We ran MACE-MPA-0 (machine-learned potential) on La₃YO (Pm3̄m, cubic) and found that its formation energy is -1.20 eV/atom. We ran r2SCAN+rVV10 on Ag₂Nb₂S₅ (Pnma, orthorhombic) and found that its formation energy is -0.87 eV/atom. When Pd₆Cu₂Al (Fmmm, orthorhombic) is calculated with DFT (r2SCAN), the formation energy is -0.37 eV/atom. When HfTi₂Rh (Immm, orthorhombic) is calculated with DFT (r2SCAN), the formation energy is -0.48 eV/atom.